First-principles data

When IGTO glass (Ga:In:Sn = 50:27:23) is calculated with r2SCAN+rVV10 (remark: a learned potential made the glass), the density is 6.14 g/cm³.